Calculated properties

Task: estimate the Eliashberg theory (on r²SCAN's linear response, with PBEsol's spin-orbit correction) result for Bi2 O1 Y2 [C2/m, No. 12].
Answer: thermodynamic critical magnetic field at 0 K 0 mT